With r²SCAN with HSE06 band edges, we obtain for interstitial O in AlTaO4 in Pbcn a ZPL (h⁺ capture at q = -2) of 2.81 eV, a reorganisation energy λ for hole capture by a centre of charge -2 of 1.32 eV, an average vibrational quantum for hole capture by a center of charge -2 of 55 meV, a Huang–Rhys factor S (lower bound, hole capture, q = -2) of 24.2, a classical NMP hole-capture barrier (initial charge state -2) of 0.42 eV and a photoluminescence peak energy for radiative recombination of a valence-band hole with the defect in charge state -2 of 1.49 eV. With r²SCAN+rVV10 with HSE06 band edges, we obtain for the Sb vacancy in InGaAlSb₃ in #44 (site 2b at 0 0.5 0.91) (remark: further charges may be stable) a ZPL (e⁻ capture at q = +1) of 0.61 eV, a Franck–Condon relaxation energy on electron trapping by the +1 charge state of 0.37 eV, a ⟨ħω⟩ (e⁻ capture, initial q = +1) of 10 meV, a lower-bound Huang-Rhys factor for capture of an electron by the defect with charge +1 of 37.6 and a classical activation energy for non-radiative electron capture by a centre of charge +1 of 0.04 eV. Calculations on F on O's site in Al2Ge2O7 in C2/c (site 4e at 0 0.67 0.25) with r²SCAN with HSE06 band edges yield a ZPL (h⁺ capture at q = -1) of 3.40 eV. With r²SCAN with HSE06 band edges, we obtain for Se on P's site in Li3P7 in P212121 (site 4a at 0.03 0.93 0.23) a ZPL (h⁺ capture at q = 0) of 1.46 eV, an average vibrational quantum for hole capture by a center of charge 0 of 25 meV and a classical NMP hole-capture barrier (initial charge state 0) of 0.16 eV. With r²SCAN with HSE06 band edges, we obtain for a W atom occupying a Ta lattice site in Li₂TaNbO₆ in #146 (remark: further charges may be stable) a ZPL (h⁺ capture at q = 0) of 4.17 eV, a reorganisation energy λ for hole capture by a centre of charge 0 of 0.74 eV, an average vibrational quantum for hole capture by a center of charge 0 of 74 meV, a Huang–Rhys factor S (lower bound, hole capture, q = 0) of 10.0, a classical NMP hole-capture barrier (initial charge state 0) of 3.96 eV and a photoluminescence peak energy for radiative recombination of a valence-band hole with the defect in charge state 0 of 3.43 eV. Calculations on a N atom occupying a Se lattice site in GaPSeS₃ in #1 with r²SCAN with HSE06 band edges (remark: further charges may be stable) yield a ZPL (e⁻ capture at q = 0) of 2.30 eV, a Franck–Condon relaxation energy on electron trapping by the 0 charge state of 0.64 eV, a ⟨ħω⟩ (e⁻ capture, initial q = 0) of 53 meV, a lower-bound Huang-Rhys factor for capture of an electron by the defect with charge 0 of 12.0, a classical activation energy for non-radiative electron capture by a centre of charge 0 of 1.08 eV and a photoluminescence peak energy for radiative recombination of a conduction-band electron with the defect in charge state 0 of 1.66 eV. With r²SCAN+rVV10 with HSE06 band edges, we obtain for an O atom occupying an As lattice site in BaSr₂As₂ in #164 a ZPL (h⁺ capture at q = 0) of 1.50 eV, a reorganisation energy λ for hole capture by a centre of charge 0 of 0.54 eV, an average vibrational quantum for hole capture by a center of charge 0 of 22 meV, a Huang–Rhys factor S (lower bound, hole capture, q = 0) of 24.7, a classical NMP hole-capture barrier (initial charge state 0) of 0.43 eV and a photoluminescence peak energy for radiative recombination of a valence-band hole with the defect in charge state 0 of 0.97 eV. With r²SCAN+rVV10 with HSE06 band edges, we obtain for a Te self-interstitial in wurtzite zinc telluride in #186 a ZPL (h⁺ capture at q = -2) of 1.96 eV, a reorganisation energy λ for hole capture by a centre of charge -2 of 0.74 eV, a photoluminescence peak energy for radiative recombination of a valence-band hole with the defect in charge state -2 of 1.22 eV and an emission bandwidth at 300 K for hole capture by a center of charge -2 of 0.46 eV.